First-principles data

LiAlF$_{4}$ (lithium tetrafluoroaluminate) (space group P2$_{1}$/c) was studied in DFT-r2SCAN, where its unit cell volume (Z = 2) equals 116.0 Å³.

Within PET-OMAD-S (machine-learned potential), InAgKCl$_{6}$ (space group C2) is found to have a unit cell volume (18 atoms) of 517.4 Å³.

InAu$_{5}$ (space group P4/mmm) was studied in DFT-HSE06, where its unit cell volume equals 111.5 Å³ and its number of formula units Z equals 1.

Within EAM (force field), Ag$_{4}$Au (space group I4/mmm) is found to have a unit cell volume (Z = 2) of 169.5 Å³.

ZnCdO$_{2}$ (space group P4/mmm) was studied in MACE-MPA-0 (machine-learned potential), where its unit cell volume equals 48.23 Å³, its number of formula units Z equals 1 and its volume per atom equals 12.06 Å³.

In$_{2}$Hg$_{3}$S$_{6}$ (space group P3m1) was studied in rev-vdW-DF2, where its unit cell volume (11 atoms) equals 279.1 Å³.

Within DFT-r2SCAN, Bi$_{2}$Pd$_{5}$ (space group Cccm) is found to have a unit cell volume (28 atoms) of 507.6 Å³.

Within DFT-r2SCAN, Fe$_{3}$RuTa$_{4}$ (space group P4/mmm) is found to have a unit cell volume of 118.3 Å³, a number of formula units Z of 1 and a volume per atom of 14.79 Å³.

Within DFT-r2SCAN, MnCuAs (space group Pnma) is found to have a unit cell volume (12 atoms) of 181.9 Å³ and a volume per atom of 15.16 Å³.

Within PET-OMat-S (machine-learned potential), Cu$_{8}$Ge (space group I4/mmm) is found to have a unit cell volume of 220.1 Å³ and a number of formula units Z of 2.

zircon-type LuVO4 (space group I41/amd) was studied in rVV10, where its unit cell volume equals 316.6 Å³ and its number of formula units Z equals 4.

thortveitite (Sc2Si2O7) (space group C2/m) was studied in rigid-ion Morse (force field), where its unit cell volume (Z = 2) equals 256.5 Å³ and its volume per atom equals 11.66 Å³.

Within PET-OMat-S+D3(BJ) (machine-learned potential), ZrTeSe4 (space group C2/m) is found to have a unit cell volume (Z = 2) of 310.5 Å³.

Within DFT-r2SCAN, TlZr$_{4}$Sc (space group Cmmm) is found to have a unit cell volume (12 atoms) of 276.9 Å³ and a volume per atom of 23.07 Å³.

Bi$_{2}$InNa (space group P4/mmm) was studied in r2SCAN+rVV10, where its unit cell volume equals 113.1 Å³ and its number of atoms in the cell equals 4.

Within DFT-PBEsol, Ga$_{2}$NP (space group P3m1) is found to have a unit cell volume of 62.06 Å³ and a number of formula units Z of 1.

Cu3VSe4 (space group P-43m) was studied in DFT-r2SCAN, where its unit cell volume (Z = 1) equals 173.8 Å³.

Within PET-MAD-S 1.6 (machine-learned potential), Pd$_{2}$PbO$_{3}$ (space group Cmmm) is found to have a unit cell volume of 176.5 Å³ and a number of formula units Z of 2.

Within DFT-PBE, ordered Ga$_{0.5}$In$_{0.5}$P (space group C2/m) is found to have a unit cell volume (8 atoms) of 153.3 Å³ and a volume per atom of 19.16 Å³.

Ga$_{5}$Co$_{6}$Ge (space group Cmmm) was studied in DFT-r2SCAN, where its unit cell volume (24 atoms) equals 280.6 Å³.

Within DFT-r2SCAN, La2ZnRhO6 (space group P21/c) is found to have a unit cell volume of 249.2 Å³, a number of atoms in the cell of 20 and a volume per atom of 12.46 Å³.

Ge$_{2}$SiO$_{6}$ (space group C2) was studied in r2SCANh, where its unit cell volume (Z = 2) equals 236.9 Å³.

Within DFT-r2SCAN, Al$_{5}$As$_{3}$Se$_{3}$ (space group Pmm2) is found to have a unit cell volume of 265.0 Å³ and a number of formula units Z of 1.

Be$_{2}$MgSeS$_{2}$ (space group Cc) was studied in CHGNet 0.3.0+D3(BJ) (machine-learned potential), where its unit cell volume (Z = 4) equals 411.0 Å³ and its volume per atom equals 17.13 Å³.